With DFT-PBE, we obtain for Ru₃Ta₇Y₂B₈ (Pmmm) a cell volume V of 255.6 Å³ and a number of atoms in the cell of 20.
Calculations on ordered Ba₀.₂₅Sr₀.₇₅TiO₃ (P4/mmm) with DFT-HSE06 yield a cell volume V of 240.2 Å³, a number of atoms in the cell of 20 and a volume per atom of 12.01 Å³.